Formula	Symmetry	Theory	Result
Cu17Ca7O24	Pm	DFT (r2SCAN)	elastic stiffness constant C46 1.4 GPa
RbCr2Cl6	P-31m	r²SCAN+U+rVV10	magnetic moment on the chromium atom 3.14 μB